With r2SCAN with HSE06 band edges, we obtain for a substitutional S impurity at the N site in tetragonal CuPN2 (I-42d, no. 122) a zero-phonon line energy E_ZPL for capture of a hole by the defect with charge -1 of 2.28 eV, a reorganization energy for hole capture by the q = -1 defect of 0.51 eV, an avg. phonon energy (h⁺ capture at q = -1) of 59 meV, a classical activation energy for non-radiative capture of a hole by the defect with charge -1 of 1.54 eV, a photoluminescence peak energy for radiative recombination of a valence-band hole with the defect in charge state -1 of 1.77 eV and a PL FWHM (300 K, hole capture, initial charge -1) of 0.45 eV.
With r2SCAN with HSE06 band edges, we obtain for a substitutional Be impurity at the B site in orthorhombic CaGaO(BO3) (Ccc2, no. 37) a ZPL of the conduction-band-to-defect transition (initial charge state 0) of 4.19 eV, a Franck–Condon relaxation energy on electron trapping by the 0 charge state of 2.07 eV, a mean phonon energy ħω for electron capture at q = 0 of 58 meV, a lower bound on the HR factor for electron capture at charge 0 of 35.7, a classical nonradiative multiphonon (NMP) barrier for electron capture in charge state 0 of 0.54 eV and a luminescence band maximum for radiative capture of an electron by the defect with charge 0 of 2.11 eV.
With r2SCAN with HSE06 band edges, we obtain for In vacancy in InAlP2 (I-42d) (remark: further charges may be stable) a zero-phonon line energy E_ZPL for capture of a hole by the defect with charge -2 of 1.19 eV, a reorganization energy for hole capture by the q = -2 defect of 0.22 eV, an avg. phonon energy (h⁺ capture at q = -2) of 28 meV, a lower-bound estimate of the Huang–Rhys parameter S for hole trapping in charge state -2 of 7.7, a classical activation energy for non-radiative capture of a hole by the defect with charge -2 of 1.10 eV and a photoluminescence peak energy for radiative recombination of a valence-band hole with the defect in charge state -2 of 0.97 eV.
With r2SCAN with HSE06 band edges, we obtain for Sn on Bi's site in BiNbO4 (P-1) (site 2i at 0.22 0.17 0.13) a zero-phonon line energy E_ZPL for capture of a hole by the defect with charge -1 of 2.08 eV, a reorganization energy for hole capture by the q = -1 defect of 0.90 eV, an avg. phonon energy (h⁺ capture at q = -1) of 55 meV, a lower-bound estimate of the Huang–Rhys parameter S for hole trapping in charge state -1 of 16.3 and a photoluminescence peak energy for radiative recombination of a valence-band hole with the defect in charge state -1 of 1.18 eV.
With r2SCAN with HSE06 band edges, we obtain for Cl on O's site in Mg2TiO4 (P4122) (site 8d at 0.03 0.26 0.75) (remark: further charges may be stable) a zero-phonon line energy E_ZPL for capture of a hole by the defect with charge 0 of 3.98 eV, a reorganization energy for hole capture by the q = 0 defect of 1.05 eV, an avg. phonon energy (h⁺ capture at q = 0) of 72 meV, a lower-bound estimate of the Huang–Rhys parameter S for hole trapping in charge state 0 of 14.6, a classical activation energy for non-radiative capture of a hole by the defect with charge 0 of 2.05 eV and a photoluminescence peak energy for radiative recombination of a valence-band hole with the defect in charge state 0 of 2.93 eV.
Calculations on a Zn vacancy in orthorhombic ZnInAlO4 (Cmcm, no. 63) with r2SCAN with HSE06 band edges yield a ZPL of the conduction-band-to-defect transition (initial charge state -1) of 1.40 eV, a Franck–Condon relaxation energy on electron trapping by the -1 charge state of 1.09 eV, a mean phonon energy ħω for electron capture at q = -1 of 61 meV, a lower bound on the HR factor for electron capture at charge -1 of 17.8 and a classical nonradiative multiphonon (NMP) barrier for electron capture in charge state -1 of 0.02 eV.
Calculations on Cd vacancy in CdGaPS (R3m) with r2SCAN with HSE06 band edges (remark: further charges may be stable) yield a ZPL of the conduction-band-to-defect transition (initial charge state -1) of 0.98 eV, a Franck–Condon relaxation energy on electron trapping by the -1 charge state of 0.55 eV, a mean phonon energy ħω for electron capture at q = -1 of 23 meV, a lower bound on the HR factor for electron capture at charge -1 of 24.0, a classical nonradiative multiphonon (NMP) barrier for electron capture in charge state -1 of 0.08 eV and a luminescence band maximum for radiative capture of an electron by the defect with charge -1 of 0.43 eV.
With r2SCAN with HSE06 band edges, we obtain for a substitutional Er impurity at the Zr site in tetragonal Zr3SiO8 (I-42m, no. 121) (site at 0 0 0, multiplicity 2, Wyckoff letter a) a ZPL of the conduction-band-to-defect transition (initial charge state 0) of 4.93 eV, a Franck–Condon relaxation energy on electron trapping by the 0 charge state of 1.00 eV, a mean phonon energy ħω for electron capture at q = 0 of 58 meV, a lower bound on the HR factor for electron capture at charge 0 of 17.2, a classical nonradiative multiphonon (NMP) barrier for electron capture in charge state 0 of 3.89 eV and a luminescence band maximum for radiative capture of an electron by the defect with charge 0 of 3.93 eV.
Calculations on Br on Se's site in Rb4Th2(P2Se6)3 (P-1) (site 2i at 0.27 0.03 0.98) with r2SCAN+rVV10 with HSE06 band edges yield a zero-phonon line energy E_ZPL for capture of a hole by the defect with charge 0 of 1.23 eV, a reorganization energy for hole capture by the q = 0 defect of 0.76 eV, an avg. phonon energy (h⁺ capture at q = 0) of 14 meV, a lower-bound estimate of the Huang–Rhys parameter S for hole trapping in charge state 0 of 54.8, a classical activation energy for non-radiative capture of a hole by the defect with charge 0 of 0.07 eV and a photoluminescence peak energy for radiative recombination of a valence-band hole with the defect in charge state 0 of 0.48 eV.
With r2SCAN with HSE06 band edges, we obtain for a S vacancy in triclinic Lu5GaS9 (P-1, no. 2) (atomic position 2i: 0.09, 0.98, 0.81) (remark: further charges may be stable) a zero-phonon line energy E_ZPL for capture of a hole by the defect with charge +1 of 1.77 eV, a reorganization energy for hole capture by the q = +1 defect of 0.71 eV, an avg. phonon energy (h⁺ capture at q = +1) of 21 meV, a lower-bound estimate of the Huang–Rhys parameter S for hole trapping in charge state +1 of 33.7, a classical activation energy for non-radiative capture of a hole by the defect with charge +1 of 0.40 eV and a photoluminescence peak energy for radiative recombination of a valence-band hole with the defect in charge state +1 of 1.07 eV.
With hybrid DFT (HSE06), we obtain for a substitutional O impurity at the Te site in ZnTe a zero-phonon line energy E_ZPL for capture of a hole by the defect with charge -1 of 1.92 eV, a reorganization energy for hole capture by the q = -1 defect of 0.18 eV, an avg. phonon energy (h⁺ capture at q = -1) of 20 meV, a classical activation energy for non-radiative capture of a hole by the defect with charge -1 of 4.12 eV, a photoluminescence peak energy for radiative recombination of a valence-band hole with the defect in charge state -1 of 1.73 eV and a PL FWHM (300 K, hole capture, initial charge -1) of 0.23 eV.
With r2SCAN with HSE06 band edges, we obtain for Sb on Al's site in SrAl2Sb2O7 (R32) (remark: further charges may be stable) a ZPL of the conduction-band-to-defect transition (initial charge state +1) of 2.93 eV, a Franck–Condon relaxation energy on electron trapping by the +1 charge state of 1.13 eV, a mean phonon energy ħω for electron capture at q = +1 of 62 meV, a lower bound on the HR factor for electron capture at charge +1 of 18.2, a classical nonradiative multiphonon (NMP) barrier for electron capture in charge state +1 of 0.73 eV and a luminescence band maximum for radiative capture of an electron by the defect with charge +1 of 1.81 eV.
Calculations on Br vacancy in C28H20Br2HgN8O2 (P-1) with r2SCAN+rVV10 with HSE06 band edges (remark: further charges may be stable) yield a ZPL of the conduction-band-to-defect transition (initial charge state 0) of 1.34 eV, a Franck–Condon relaxation energy on electron trapping by the 0 charge state of 0.96 eV, a mean phonon energy ħω for electron capture at q = 0 of 25 meV and a classical nonradiative multiphonon (NMP) barrier for electron capture in charge state 0 of 0.04 eV.
With r2SCAN with HSE06 band edges, we obtain for an O vacancy in trigonal MgGeTeO6 (P-31c, no. 163) (remark: further charges may be stable) a ZPL of the conduction-band-to-defect transition (initial charge state +1) of 2.48 eV, a Franck–Condon relaxation energy on electron trapping by the +1 charge state of 1.24 eV, a mean phonon energy ħω for electron capture at q = +1 of 62 meV, a lower bound on the HR factor for electron capture at charge +1 of 20.0, a classical nonradiative multiphonon (NMP) barrier for electron capture in charge state +1 of 0.31 eV and a luminescence band maximum for radiative capture of an electron by the defect with charge +1 of 1.24 eV.
With r2SCAN with HSE06 band edges, we obtain for a Mg self-interstitial in α-MgSO4 (remark: further charges may be stable) a zero-phonon line energy E_ZPL for capture of a hole by the defect with charge 0 of 4.38 eV, a reorganization energy for hole capture by the q = 0 defect of 1.83 eV, an avg. phonon energy (h⁺ capture at q = 0) of 69 meV, a lower-bound estimate of the Huang–Rhys parameter S for hole trapping in charge state 0 of 26.3, a classical activation energy for non-radiative capture of a hole by the defect with charge 0 of 0.89 eV and a photoluminescence peak energy for radiative recombination of a valence-band hole with the defect in charge state 0 of 2.55 eV.
With hybrid DFT (HSE06), we obtain for F vacancy in rhombohedral YOF (R-3m) (remark: further charges may be stable) a zero-phonon line energy E_ZPL for capture of a hole by the defect with charge 0 of 5.28 eV, a reorganization energy for hole capture by the q = 0 defect of 1.59 eV, an avg. phonon energy (h⁺ capture at q = 0) of 43 meV, a lower-bound estimate of the Huang–Rhys parameter S for hole trapping in charge state 0 of 36.7, a classical activation energy for non-radiative capture of a hole by the defect with charge 0 of 2.13 eV and a photoluminescence peak energy for radiative recombination of a valence-band hole with the defect in charge state 0 of 3.69 eV.
Calculations on a Zr vacancy in monoclinic Cs2Ac2ZrSe6 (C2/m, no. 12) with r2SCAN+rVV10 with HSE06 band edges (remark: further charges may be stable) yield a zero-phonon line energy E_ZPL for capture of a hole by the defect with charge -1 of 1.71 eV and a reorganization energy for hole capture by the q = -1 defect of 1.36 eV.
With r2SCAN with HSE06 band edges, we obtain for a substitutional Eu impurity at the Ga site in orthorhombic Ga3Al2P3S3 (Pmm2, no. 25) (Wyck. 2h, x/a = 0.5, y/b = 0.17, z/c = 0.49) a ZPL of the conduction-band-to-defect transition (initial charge state 0) of 1.51 eV, a Franck–Condon relaxation energy on electron trapping by the 0 charge state of 0.14 eV, a luminescence band maximum for radiative capture of an electron by the defect with charge 0 of 1.37 eV and an emission linewidth at 300 K for electron capture by the 0 charge state of 0.20 eV.
With r2SCAN with HSE06 band edges, we obtain for Mo on Y's site in Y2Mo3O12 (Pba2) (site 4c at 0.19 0.5 0.47) a ZPL of the conduction-band-to-defect transition (initial charge state +2) of 3.03 eV, a Franck–Condon relaxation energy on electron trapping by the +2 charge state of 0.68 eV, a mean phonon energy ħω for electron capture at q = +2 of 93 meV, a lower bound on the HR factor for electron capture at charge +2 of 7.2, a classical nonradiative multiphonon (NMP) barrier for electron capture in charge state +2 of 2.05 eV and a luminescence band maximum for radiative capture of an electron by the defect with charge +2 of 2.35 eV.
With DD-RSH-CAM, we obtain for an interstitial W atom in α-AlF3 (R-3c, no. 167) (remark: further charges may be stable) a ZPL of the conduction-band-to-defect transition (initial charge state +3) of 8.22 eV, a Franck–Condon relaxation energy on electron trapping by the +3 charge state of 2.94 eV, a mean phonon energy ħω for electron capture at q = +3 of 50 meV, a lower bound on the HR factor for electron capture at charge +3 of 59.1, a classical nonradiative multiphonon (NMP) barrier for electron capture in charge state +3 of 2.38 eV and a luminescence band maximum for radiative capture of an electron by the defect with charge +3 of 5.29 eV.
Calculations on a F vacancy in cubic CaF2 (Fm-3m, no. 225) with r2SCAN with HSE06 band edges yield a zero-phonon line energy E_ZPL for capture of a hole by the defect with charge 0 of 7.44 eV, a reorganization energy for hole capture by the q = 0 defect of 1.86 eV, an avg. phonon energy (h⁺ capture at q = 0) of 38 meV, a lower-bound estimate of the Huang–Rhys parameter S for hole trapping in charge state 0 of 48.4, a classical activation energy for non-radiative capture of a hole by the defect with charge 0 of 4.18 eV and a photoluminescence peak energy for radiative recombination of a valence-band hole with the defect in charge state 0 of 5.58 eV.
Calculations on a substitutional Ni impurity at the Mg site in trigonal MgCdTe2 (P3m1, no. 156) with r2SCAN+rVV10 with HSE06 band edges yield a zero-phonon line energy E_ZPL for capture of a hole by the defect with charge -1 of 1.48 eV, a reorganization energy for hole capture by the q = -1 defect of 0.17 eV, an avg. phonon energy (h⁺ capture at q = -1) of 20 meV, a lower-bound estimate of the Huang–Rhys parameter S for hole trapping in charge state -1 of 8.7, a classical activation energy for non-radiative capture of a hole by the defect with charge -1 of 2.47 eV and a photoluminescence peak energy for radiative recombination of a valence-band hole with the defect in charge state -1 of 1.31 eV.
With r2SCAN with HSE06 band edges, we obtain for a substitutional N impurity at the O site in scheelite-type HfGeO4 (remark: further charges may be stable) a ZPL of the conduction-band-to-defect transition (initial charge state 0) of 3.85 eV, a Franck–Condon relaxation energy on electron trapping by the 0 charge state of 1.25 eV, a mean phonon energy ħω for electron capture at q = 0 of 53 meV, a lower bound on the HR factor for electron capture at charge 0 of 23.8 and a luminescence band maximum for radiative capture of an electron by the defect with charge 0 of 2.60 eV.
With r2SCAN with HSE06 band edges, we obtain for an Y antisite on the Sr site in double perovskite Sr2YTaO6 (remark: further charges may be stable) a zero-phonon line energy E_ZPL for capture of a hole by the defect with charge 0 of 4.94 eV, a reorganization energy for hole capture by the q = 0 defect of 0.98 eV, an avg. phonon energy (h⁺ capture at q = 0) of 77 meV, a lower-bound estimate of the Huang–Rhys parameter S for hole trapping in charge state 0 of 12.7, a classical activation energy for non-radiative capture of a hole by the defect with charge 0 of 3.97 eV and a photoluminescence peak energy for radiative recombination of a valence-band hole with the defect in charge state 0 of 3.95 eV.
Calculations on a substitutional K impurity at the Si site in 3C-SiC (F-43m, no. 216) with hybrid DFT (HSE06) yield a zero-phonon line energy E_ZPL for capture of a hole by the defect with charge 0 of 1.40 eV, a reorganization energy for hole capture by the q = 0 defect of 0.16 eV, a photoluminescence peak energy for radiative recombination of a valence-band hole with the defect in charge state 0 of 1.25 eV and a PL FWHM (300 K, hole capture, initial charge 0) of 0.21 eV.
Calculations on a Ge antisite on the Se site in tetragonal Al2GeSe (I-42d, no. 122) with r2SCAN with HSE06 band edges (remark: further charges may be stable) yield a zero-phonon line energy E_ZPL for capture of a hole by the defect with charge -2 of 1.08 eV, a reorganization energy for hole capture by the q = -2 defect of 0.16 eV, an avg. phonon energy (h⁺ capture at q = -2) of 32 meV, a lower-bound estimate of the Huang–Rhys parameter S for hole trapping in charge state -2 of 5.1, a classical activation energy for non-radiative capture of a hole by the defect with charge -2 of 1.31 eV and a photoluminescence peak energy for radiative recombination of a valence-band hole with the defect in charge state -2 of 0.92 eV.
With r2SCAN with HSE06 band edges, we obtain for a substitutional Sb impurity at the Ge site in orthorhombic Al2GeO4F2 (Pnma, no. 62) a zero-phonon line energy E_ZPL for capture of a hole by the defect with charge 0 of 4.19 eV, a reorganization energy for hole capture by the q = 0 defect of 1.24 eV, an avg. phonon energy (h⁺ capture at q = 0) of 90 meV, a lower-bound estimate of the Huang–Rhys parameter S for hole trapping in charge state 0 of 13.8 and a photoluminescence peak energy for radiative recombination of a valence-band hole with the defect in charge state 0 of 2.95 eV.
With DD-RSH-CAM, we obtain for Al at a substitutional site in cubic diamond (C) a ZPL of the conduction-band-to-defect transition (initial charge state 0) of 4.40 eV and a mean phonon energy ħω for electron capture at q = 0 of 146 meV.
Calculations on a Se vacancy in rhombohedral Mg4TeSe3 (R3m, no. 160) (site at 0 0 0.55, multiplicity 3, Wyckoff letter a) with r2SCAN+rVV10 with HSE06 band edges (remark: further charges may be stable) yield a ZPL of the conduction-band-to-defect transition (initial charge state +2) of 1.30 eV, a Franck–Condon relaxation energy on electron trapping by the +2 charge state of 1.03 eV, a mean phonon energy ħω for electron capture at q = +2 of 13 meV, a lower bound on the HR factor for electron capture at charge +2 of 77.3 and a classical nonradiative multiphonon (NMP) barrier for electron capture in charge state +2 of 0.02 eV.
With r2SCAN with HSE06 band edges, we obtain for an Y vacancy in alpha-YSF (remark: further charges may be stable) a ZPL of the conduction-band-to-defect transition (initial charge state -2) of 1.10 eV, a Franck–Condon relaxation energy on electron trapping by the -2 charge state of 0.61 eV, a mean phonon energy ħω for electron capture at q = -2 of 34 meV, a lower bound on the HR factor for electron capture at charge -2 of 17.8, a classical nonradiative multiphonon (NMP) barrier for electron capture in charge state -2 of 0.10 eV and a luminescence band maximum for radiative capture of an electron by the defect with charge -2 of 0.49 eV.
With r2SCAN with HSE06 band edges, we obtain for Si on N's site in Ba5Si2N6 (P212121) (site 4a at 0.14 0.56 0.56) (remark: further charges may be stable) a zero-phonon line energy E_ZPL for capture of a hole by the defect with charge -1 of 1.49 eV, a reorganization energy for hole capture by the q = -1 defect of 0.39 eV, an avg. phonon energy (h⁺ capture at q = -1) of 46 meV, a photoluminescence peak energy for radiative recombination of a valence-band hole with the defect in charge state -1 of 1.10 eV and a PL FWHM (300 K, hole capture, initial charge -1) of 0.37 eV.
With r2SCAN with HSE06 band edges, we obtain for a substitutional P impurity at the N site in β-GaN a ZPL of the conduction-band-to-defect transition (initial charge state +1) of 2.34 eV, a Franck–Condon relaxation energy on electron trapping by the +1 charge state of 0.28 eV, a mean phonon energy ħω for electron capture at q = +1 of 61 meV, a lower bound on the HR factor for electron capture at charge +1 of 4.6, a classical nonradiative multiphonon (NMP) barrier for electron capture in charge state +1 of 3.71 eV and a luminescence band maximum for radiative capture of an electron by the defect with charge +1 of 2.05 eV.